We ran r²SCAN on CrPdAl$_{2}$ in P4/mmm and found that its average Cr Bader charge is -0.23 e, its average Pd Bader charge is -2.03 e and its average Al Bader charge is 1.13 e.